At the TPSS level, ZrFe6Si5Ge (P-6m2) (remark: not the ground state) shows a total magnetic moment of 7.87 μB per formula unit.
According to r2SCAN, Au2 Gd2 Mg1 (P4/mbm) has a total magnetic moment of 15.27 μB per formula unit.
According to r²SCAN+rVV10, RbIrCl6 (R-3m) has a total magnetic moment of 0.00 μB per formula unit.
According to PBE, Mn4 Si5 Zr2 (Ibam) has a total magnetic moment of 0.00 μB per formula unit.
At the r2SCAN level, Li8Zn5Pb3 (P-43m) shows a total magnetic moment of 0.00 μB per formula unit.
At the r2SCAN level, Er16Ru3Rh3Pt42 (R3m) (remark: 4f moments left out; the magnetic order is undecided) shows a total magnetic moment of 2.75 μB per formula unit.
At the WC level, Fe3 Pd1 (Immm) (remark: another spin order may be lower) shows a total magnetic moment of 8.54 μB per formula unit.
At the r²SCANh level, Ga16Al15Ge2As31 (R3m) shows a total magnetic moment of 0.00 μB per formula unit.
According to r2SCAN, Au1 Ce1 Rh2 (P4/mmm) has a total magnetic moment of 0.00 μB per formula unit.
At the r²SCAN+U level, Cs3 Ni1 O3 (P21/c) (remark: the magnetic order is undecided) shows a total magnetic moment of 0.00 μB per formula unit.
According to PBEsol, Cr1 O6 Os1 Tl1 (P312) (remark: other calculations of this phase find no net moment) has a total magnetic moment of 2.95 μB per formula unit.
According to PBE, Li2IrWO6 (R-3) (remark: another spin order may be lower) has a total magnetic moment of 0.99 μB per formula unit.
At the r2SCAN level, Ga12 K4 P6 Sb4 Zn1 (I-43m) shows a total magnetic moment of 0.00 μB per formula unit.
At the WC level, Cr3 Mn2 Mo2 Ru1 (Pmmm) (remark: doubtful; another spin order may be lower) shows a total magnetic moment of 3.27 μB per formula unit.
According to r²SCAN+rVV10, As1 K2 Sb1 (P21/c) has a total magnetic moment of 0.00 μB per formula unit.
According to PBEsol, Co1 Mo1 Nb1 Ti1 (F-43m) has a total magnetic moment of 0.16 μB per formula unit.
According to vdW-DF2, MnB4 (Pnnm) (remark: other calculations of this phase find no net moment) has a total magnetic moment of 0.53 μB per formula unit.
At the r²SCAN+U level, Ba3 Fe1 O9 Ta2 (C2/m) shows a total magnetic moment of 0.00 μB per formula unit.
According to r²SCAN+rVV10, As1 S5 Y1 Zr1 (P212121) has a total magnetic moment of 0.00 μB per formula unit.
According to r2SCAN, Be4 C3 Mo1 (R-3m) has a total magnetic moment of 0.00 μB per formula unit.
According to r²SCANh, Zn2SiO4 (R-3) has a total magnetic moment of 0.00 μB per formula unit.
At the r2SCAN level, Co1 Ni3 P4 Y2 (P-4m2) shows a total magnetic moment of 1.48 μB per formula unit.
At the r²SCAN+rVV10 level, BaLaAuS3 (Cmcm) shows a total magnetic moment of 0.00 μB per formula unit.
According to r²SCAN+rVV10, I4 Mn1 Ni1 (R-3m) has a total magnetic moment of 3.0 μB per formula unit.